Computed values

With GGA-PBE, we obtain for Al1 Cr1 Fe2 [Fm-3m] (remark: doubtful: the cell isn't fully relaxed) a unit cell volume of 180.6 Å³ and a number of formula units Z of 4.

Calculations on Ag2 Ir1 La4 Ru1 [Pm] with HISS yield a unit cell volume (Z = 1) of 217.9 Å³.

With GGA-PBEsol, we obtain for Br2 Pb3 Se2 [P-1] a volume of the unit cell of 234.5 Å³ and a number of atoms in the cell of 7.

Calculations on Al1 P4 Ti3 [P3m1] with r²SCAN+rVV10 yield a cell volume of 1314 Å³ and a number of formula units Z of 10.